DFT results

crystal; space group; theory; remark; result
Hf₄PdAg; P4/mmm; r2SCAN; -; volume of the unit cell (Z = 1) 119.2 Å³
CuAu-ordered silver indium selenide; P-4m2; AM05; -; "cell volume V (Z = 1) 110.3 Å³; volume per atom 27.58 Å³"
La3Bi2Te; Immm; r2SCAN; -; conventional cell volume (12 atoms) 432.6 Å³
AuCdIn₈; C222; PW91; -; "cell volume 540.7 Å³; number of formula units Z 2; volume per atom 27.03 Å³"
Rb₃MoO₄; Pmn2₁; r2SCAN+U+rVV10; -; "unit-cell volume (Z = 2) 336.6 Å³; volume per atom 21.04 Å³"
CoCuGa₂Ge; P3m1; r2SCAN; -; conventional cell volume (Z = 1) 70.45 Å³
MnIBr; P2/m; r2SCAN+rVV10; -; "cell volume 180.9 Å³; number of atoms in the cell 6"
MgGeAs2; I-42d; PBEsol; -; "conventional cell volume (Z = 4) 394.5 Å³; volume per atom 24.66 Å³"
CsLiMgAs; P-3m1; r2SCAN; -; conventional cell volume (Z = 2) 257.0 Å³
TaAl; P-6m2; PET-OMat-S (machine-learned potential); -; conventional cell volume (2 atoms) 34.47 Å³
TbInSb2; P21/m; r2SCAN+rVV10; -; "unit cell volume 215.5 Å³; number of formula units Z 2"
GaIn₃Sb₄; Pmm2; PET-OMat-S+D3(BJ) (machine-learned potential); -; "volume of the conventional unit cell 267.0 Å³; number of formula units Z 1; volume per atom 33.37 Å³"
Pt3GeS4; Pmm2; SevenNet-l3i5 (machine-learned potential); doubtful: it relaxed to a cell whose proportions differ from the given one's by over 8%; "volume of the conventional unit cell 155.4 Å³; number of formula units Z 1; volume per atom 19.43 Å³"
Nb₇MoC₈; Fm-3m; r2SCAN; -; cell volume V (64 atoms) 713.0 Å³
Hf₄CoBi₂; I4/mcm; PBEsol; -; volume of the conventional unit cell (Z = 4) 608.5 Å³
Sb3Al3N2As4; P3m1; MACE-MPA-0 (machine-learned potential); -; unit cell volume (12 atoms) 282.8 Å³